InSiTe3 (P-31m), interstitial Ga by the study of a defect in HSE06 (in r2SCAN+rVV10's lattice) -> deepest defect level from the nearest band edge (HSE06) 0.06 eV
Li2TaNbO6 (R3), interstitial Mg by the study of a defect in HSE06 (with r2SCAN's lattice and size correction) -> deepest defect level from the nearest band edge (HSE06) 0.74 eV
β-Ga2O3 (C2/m), Hf on Ga's site by a hydrogen-like model (on r2SCAN's band mass) (remark: a hydrogen-like estimate) -> deepest defect level from the nearest band edge (HSE06) 0.03 eV, EC − ED for Hf (HSE06) 0.03 eV